Formula  Functional  Result
InSbS3 (001) with a tetragonal MoO2 (100) overlayer  r2SCAN+rVV10  minimum interfacial distance 2.79 Å; dipole-induced potential shift at the interface 0.46 eV
P63/mmc NiSb(10-10) on P63/mmc MoTe2(0001)  r2SCAN+rVV10  minimum interfacial distance 3.41 Å; dipole-induced potential shift at the interface 0.200 eV
Bi2OS2 (001) with a Co2FeAl (100) overlayer  r2SCAN+rVV10  minimum interfacial distance 2.23 Å
HfGeO4 (001) with a Pt2Si (101) overlayer  r2SCAN+rVV10  minimum interfacial distance 2.27 Å; dipole-induced potential shift at the interface 0.33 eV
P63/mmc Ru(10-10) on Fm-3m NaBr(100)  r2SCAN+rVV10  minimum interfacial distance 2.65 Å; dipole-induced potential shift at the interface 1.86 eV
TlF3 (010) with a NbSe2 (0001) overlayer  r2SCAN+rVV10  minimum interfacial distance 2.90 Å; dipole-induced potential shift at the interface -1.84 eV
Im-3m Li(111) on P63/mmc CuS(0001), fit 2  r2SCAN+rVV10  minimum interfacial distance 2.26 Å
GaAs (110) with a Tm (10-10) overlayer  r2SCAN+rVV10  minimum interfacial distance 2.67 Å; dipole-induced potential shift at the interface -0.975 eV
TiO2 (100) (P4_2/mnm) with a trigonal SiO2 (01-11) overlayer  r2SCAN+rVV10  minimum interfacial distance 1.65 Å
K2SiF6 (111) with an Au (111) overlayer  r2SCAN+rVV10  minimum interfacial distance 3.21 Å; dipole-induced potential shift at the interface 0.718 eV
Pm-3m MgAg(100) on I23 Bi12SiO20(100)  r2SCAN+rVV10  minimum interfacial distance 1.91 Å
YN (100) with a MgAl2O4 (100) overlayer  r2SCAN+rVV10  minimum interfacial distance 1.83 Å
P-43m Cu3TaSe4(110) on Fd-3m MgAl2O4(110)  r2SCAN+rVV10  minimum interfacial distance 2.03 Å
InP (111)A with a ScB2 (0001) overlayer, fit 2  r2SCAN+rVV10  minimum interfacial distance 2.48 Å; dipole-induced potential shift at the interface -0.103 eV
P4/mmm TiAl(101) on C2/c YNbO4(22-1)  r2SCAN+rVV10  minimum interfacial distance 1.87 Å; dipole-induced potential shift at the interface 0.43 eV
Pm-3m YPt3(110) on Pca21 HfO2(110)  r2SCAN+rVV10  minimum interfacial distance 2.04 Å; dipole-induced potential shift at the interface 0.81 eV